Q: What does GGA-PBEsol give for Y2NiPdAs2 (Pmc21) (remark: doubtful: the cell and its end members may not have kept one structure)?
A: The ΔH_mix relative to YPdAs (Pnma) and YNiAs (Pnma) is 30.38 meV per atom.